Q: What does r2SCAN+rVV10 give for C9H12ClN (space group P-1)?
A: The unit cell volume is 436.1 Å³ and the number of atoms in the cell is 46.

Q: What does PET-OMat-S (machine-learned potential) give for monoclinic TiRhZn (space group No. 15)?
A: The volume of the unit cell is 177.3 Å³ and the number of formula units Z is 4.

Task: estimate the DFT (LDA) result for tetragonal Cd2La2Sb2N (space group No. 139).
Answer: unit cell volume (Z = 2) 341.1 Å³ and volume per atom 24.37 Å³

Task: estimate the HSE06+D3(BJ) result for InS (space group R3m).
Answer: unit cell volume (hexagonal axes) 302.7 Å³ and number of formula units Z 6

Q: What does SG4 give for stannite Cu2HgSnSe4 (space group I-42m)?
A: The unit cell volume (Z = 2) is 386.1 Å³ and the volume per atom is 24.13 Å³.

Task: estimate the r2SCAN+D3(BJ) result for rhombohedral BaLa2HfO6 (space group No. 146).
Answer: cell volume V (hexagonal axes) 501.7 Å³ and number of formula units Z 3

Q: What does DFT-r2SCAN give for orthorhombic Ti2ZnO (space group No. 63)?
A: The conventional cell volume is 199.6 Å³ and the number of formula units Z is 4.

Q: What does optB86b-vdW give for rhombohedral Mg4BiSb2Te (space group No. 166)?
A: The unit cell volume (hexagonal axes, Z = 6) is 1399 Å³.

Q: What does DFT-r2SCAN give for hexagonal Nb4CuGaC2 (space group No. 187)?
A: The unit cell volume (8 atoms) is 113.5 Å³ and the volume per atom is 14.19 Å³.

Task: estimate the DFT-r2SCAN result for trigonal ScCuAsBr (space group No. 164).
Answer: cell volume V 173.4 Å³ and number of formula units Z 2

Task: estimate the DFT-r2SCAN result for cubic Zn13In (space group No. 226).
Answer: unit cell volume (112 atoms) 1777 Å³

Task: estimate the r2SCAN+D3 result for MgHAsO4 (space group P21/c).
Answer: volume of the conventional unit cell 116.2 Å³ and number of formula units Z 2

Q: What does MS2 give for cubic TaPtAl (space group No. 216)?
A: The unit-cell volume is 217.1 Å³ and the number of atoms in the cell is 12.

Q: What does DFT-r2SCAN give for cubic Mn3Zn2N (space group No. 213)?
A: The volume of the unit cell (Z = 4) is 286.1 Å³ and the volume per atom is 11.92 Å³.

Q: What does DFT-PBE give for orthorhombic In2GaAlAs4 (space group No. 42)?
A: The unit cell volume is 1691 Å³, the number of formula units Z is 8 and the volume per atom is 26.42 Å³.

Task: estimate the GFN1-xTB (tight binding) result for In4SbP3 (space group P-43m).
Answer: conventional cell volume 225.8 Å³ and number of formula units Z 1

Q: What does MACE-MPA-0 (machine-learned potential) give for Co2Pt4Ni3 (space group C2/m)?
A: The conventional cell volume (Z = 2) is 240.8 Å³.

Task: estimate the WC result for Zr2MoAu (space group P4/mmm).
Answer: unit cell volume 74.87 Å³, number of formula units Z 1 and volume per atom 18.72 Å³

Q: What does GAM give for tetragonal In2Al2NSb3 (space group No. 115)?
A: The unit cell volume (Z = 1) is 227.4 Å³.

Task: estimate the DFT-r2SCAN result for Sr2YAg5Se6 (space group C2/m).
Answer: unit-cell volume (28 atoms) 691.3 Å³ and volume per atom 24.69 Å³

Q: What does DFT-PBE give for tetragonal HfTaRh2 (space group No. 139)?
A: The conventional cell volume is 133.4 Å³ and the number of atoms in the cell is 8.

Q: What does DFT-PBEsol give for tetragonal WMoGeSi3 (space group No. 99)?
A: The unit cell volume is 82.16 Å³ and the number of atoms in the cell is 6.

Q: What does DFT-PBEsol give for monoclinic TaNSe (space group No. 14)?
A: The unit cell volume (Z = 4) is 172.2 Å³.

Task: estimate the DFT-r2SCAN result for Ta3MoNi2 (space group Fmm2).
Answer: cell volume V (Z = 4) 361.4 Å³